{"compound": "SrMo₂Ge₂C", "space_group": "P4/mmm", "method": "r2SCAN meta-GGA", "R(450 nm) [%]": 44, "R(550 nm) [%]": 50, "R(633 nm) [%]": 52, "R(650 nm) [%]": 53}
{"compound": "A-site-ordered perovskite NaCu₃Ru₄O₁₂", "method": "r²SCAN+U", "R(450 nm) [%]": 34, "R(550 nm) [%]": 26, "R(633 nm) [%]": 30, "R(650 nm) [%]": 29}
{"compound": "Zr₂NiPtCu₂In₂", "space_group": "P4̄m2", "method": "r2SCAN meta-GGA", "R(450 nm) [%]": 45, "R(550 nm) [%]": 43, "R(633 nm) [%]": 46, "R(650 nm) [%]": 47}
{"compound": "InTiS₂", "space_group": "C2/m", "method": "r2SCAN meta-GGA", "R(450 nm) [%]": 39, "R(550 nm) [%]": 44, "R(633 nm) [%]": 44, "R(650 nm) [%]": 44}
{"compound": "SrWMnP₂", "space_group": "I4̄m2", "method": "r2SCAN meta-GGA", "R(450 nm) [%]": 40, "R(550 nm) [%]": 43, "R(633 nm) [%]": 40, "R(650 nm) [%]": 40}
{"compound": "EuZn₅", "space_group": "P6/mmm", "method": "r2SCAN meta-GGA", "R(450 nm) [%]": 62, "R(550 nm) [%]": 57, "R(633 nm) [%]": 58, "R(650 nm) [%]": 58}
{"compound": "Y₆Ir₅Au", "space_group": "Immm", "method": "r2SCAN meta-GGA", "R(450 nm) [%]": 35, "R(550 nm) [%]": 47, "R(633 nm) [%]": 63, "R(650 nm) [%]": 64}
{"compound": "Y₂Ir₂In₃", "space_group": "C2/m", "method": "r2SCAN meta-GGA", "R(450 nm) [%]": 46, "R(550 nm) [%]": 44, "R(633 nm) [%]": 46, "R(650 nm) [%]": 47}
{"compound": "Cu3Au4", "space_group": "C2/m", "method": "r2SCAN meta-GGA", "R(450 nm) [%]": 53, "R(550 nm) [%]": 64, "R(633 nm) [%]": 72, "R(650 nm) [%]": 73}
{"compound": "Sc₃Ru₂Ge₃", "space_group": "Cmcm", "method": "r2SCAN meta-GGA", "R(450 nm) [%]": 45, "R(550 nm) [%]": 45, "R(633 nm) [%]": 43, "R(650 nm) [%]": 44}
{"compound": "CoNi₃", "space_group": "P6₃/mmc", "method": "r2SCAN meta-GGA", "R(450 nm) [%]": 68, "R(550 nm) [%]": 72, "R(633 nm) [%]": 71, "R(650 nm) [%]": 71}
{"compound": "La₂YRh₉", "space_group": "R3̄m", "method": "r2SCAN meta-GGA", "R(450 nm) [%]": 58, "R(550 nm) [%]": 63, "R(633 nm) [%]": 64, "R(650 nm) [%]": 64}
{"compound": "ZrTiNi", "space_group": "Pnma", "method": "r2SCAN meta-GGA", "R(450 nm) [%]": 52, "R(550 nm) [%]": 51, "R(633 nm) [%]": 53, "R(650 nm) [%]": 53}
{"compound": "Ca₂Ag₃Zn₄In", "space_group": "P4̄m2", "method": "r2SCAN meta-GGA", "R(450 nm) [%]": 70, "R(550 nm) [%]": 81, "R(633 nm) [%]": 84, "R(650 nm) [%]": 84}
{"compound": "Li₂SrCu₂As₂", "space_group": "R3̄m", "method": "r2SCAN meta-GGA", "R(450 nm) [%]": 38, "R(550 nm) [%]": 38, "R(633 nm) [%]": 38, "R(650 nm) [%]": 38}
{"compound": "Cr₂GaN", "space_group": "P6₃/mmc", "method": "r2SCAN meta-GGA", "R(450 nm) [%]": 47, "R(550 nm) [%]": 47, "R(633 nm) [%]": 54, "R(650 nm) [%]": 56}
{"compound": "CaMg₅Zn₂", "space_group": "Immm", "method": "r2SCAN meta-GGA", "R(450 nm) [%]": 75, "R(550 nm) [%]": 76, "R(633 nm) [%]": 75, "R(650 nm) [%]": 76}
{"compound": "Ba2Sr3Al9", "space_group": "R-3m", "method": "r2SCAN meta-GGA", "R(450 nm) [%]": 57, "R(550 nm) [%]": 55, "R(633 nm) [%]": 53, "R(650 nm) [%]": 53}
{"compound": "Ba₄AsOTe", "space_group": "Cmcm", "method": "r²SCAN+rVV10", "R(450 nm) [%]": 27, "R(550 nm) [%]": 25, "R(633 nm) [%]": 18, "R(650 nm) [%]": 17}
{"compound": "ZrTcSb", "space_group": "I4/mmm", "method": "r2SCAN meta-GGA", "R(450 nm) [%]": 48, "R(550 nm) [%]": 46, "R(633 nm) [%]": 46, "R(650 nm) [%]": 46}
{"compound": "MgIn2Ga6", "space_group": "P6/mmm", "method": "r2SCAN meta-GGA", "R(450 nm) [%]": 76, "R(550 nm) [%]": 72, "R(633 nm) [%]": 75, "R(650 nm) [%]": 74}
{"compound": "Mn₂WAl", "space_group": "Fm3̄m", "method": "r2SCAN meta-GGA", "R(450 nm) [%]": 49, "R(550 nm) [%]": 45, "R(633 nm) [%]": 48, "R(650 nm) [%]": 48}
{"compound": "Er₂Ni₂In", "space_group": "P4/mbm", "method": "r2SCAN meta-GGA", "R(450 nm) [%]": 53, "R(550 nm) [%]": 57, "R(633 nm) [%]": 57, "R(650 nm) [%]": 57}
{"compound": "Ca₃Ir₄Ga₄", "space_group": "I4̄3m", "method": "r2SCAN meta-GGA", "R(450 nm) [%]": 44, "R(550 nm) [%]": 45, "R(633 nm) [%]": 45, "R(650 nm) [%]": 52}